Computed values

Task: estimate the r2SCAN meta-GGA result for KSi2As2 (space group C2/m).
Answer: unit cell volume (Z = 4) 496.6 Å³ and volume per atom 24.83 Å³

Task: estimate the PET-OMat-S (machine-learned potential) result for PbSnSe2 (space group P4/mmm).
Answer: unit cell volume 115.9 Å³ and number of formula units Z 1

Q: What does DFT (PBE) give for Ni3Cu3Al2 (space group R-3m)?
A: The unit cell volume (hexagonal axes, 24 atoms) is 287.0 Å³.

Q: What does r2SCAN meta-GGA give for NaYbNiH4 (space group I4mm)?
A: The unit cell volume is 141.1 Å³, the number of atoms in the cell is 14 and the volume per atom is 10.08 Å³.

Task: estimate the rigid-ion Morse (force field) result for polar orthorhombic ZrO2.
Answer: unit cell volume 136.9 Å³ and number of atoms in the cell 12

Q: What does r2SCAN+rVV10 give for Ge2S3F2 (space group P2_1/c)?
A: The unit cell volume (28 atoms) is 590.8 Å³ and the volume per atom is 21.10 Å³.

Task: estimate the DFT (PBEsol) result for Y4InZn (space group P4/mmm).
Answer: unit cell volume (Z = 1) 158.4 Å³ and volume per atom 26.41 Å³

Task: estimate the HSE06 hybrid DFT result for h-MgO (space group P6_3/mmc).
Answer: unit cell volume 44.00 Å³ and number of atoms in the cell 4

Task: estimate the revPBE result for IrAl2 (space group P4/mmm).
Answer: unit cell volume (Z = 1) 52.25 Å³ and volume per atom 17.42 Å³

Q: What does r2SCAN meta-GGA give for Mg2AuZn3 (space group Fmmm)?
A: The unit cell volume (Z = 8) is 803.5 Å³.

Task: estimate the DFT (PBEsol) result for V5Au7 (space group C2/m).
Answer: unit cell volume 368.2 Å³ and number of atoms in the cell 24

Task: estimate the r2SCAN+rVV10 result for AgSO4·H2O (space group P-1).
Answer: unit cell volume 194.8 Å³, number of atoms in the cell 18 and volume per atom 10.82 Å³

Q: What does r2SCAN meta-GGA give for VO2 (space group I-4m2)?
A: The unit cell volume (24 atoms) is 274.6 Å³.

Q: What does DFT (PBEsol) give for YRe2Ga2C (space group P4/mmm)?
A: The unit cell volume (Z = 1) is 92.58 Å³.

Task: estimate the DFT (PBE) result for YSc2N3 (space group P-3m1).
Answer: unit cell volume (6 atoms) 75.30 Å³ and volume per atom 12.55 Å³

Task: estimate the MS1 result for ZnZr3 (space group Pmm2).
Answer: unit cell volume (Z = 1) 83.52 Å³

Q: What does r2SCAN meta-GGA give for Pd2AuIn4 (space group R-3m)?
A: The unit cell volume (hexagonal axes) is 453.4 Å³ and the number of formula units Z is 3.

Q: What does PET-OMAD-S+D3(BJ) (machine-learned potential) give for CaSe2 (space group I4/mmm)?
A: The unit cell volume is 140.0 Å³ and the number of atoms in the cell is 6.

Task: estimate the r2SCAN meta-GGA result for In4Se3 (space group Pnnm).
Answer: unit cell volume 800.6 Å³ and number of formula units Z 4

Q: What does DFT (PBEsol) give for Pd3Ni3Ag2AuGa6 (space group R3)?
A: The unit cell volume (hexagonal axes) is 687.2 Å³ and the number of formula units Z is 3.

Task: estimate the r2SCAN meta-GGA result for ThIrC2 (space group Amm2).
Answer: unit cell volume 118.0 Å³, number of atoms in the cell 8 and volume per atom 14.75 Å³

Q: What does r2SCAN meta-GGA give for CrNi2Ir (space group Pmmn)?
A: The unit cell volume is 95.76 Å³ and the number of atoms in the cell is 8.

Q: What does DFT (PBEsol) give for CoCN2 (space group P6_3/mmc)?
A: The unit cell volume (8 atoms) is 68.27 Å³.

Q: What does r2SCAN+rVV10 give for Ca3Pb2SnTe6 (space group C2/m)?
A: The unit cell volume (24 atoms) is 794.6 Å³ and the volume per atom is 33.11 Å³.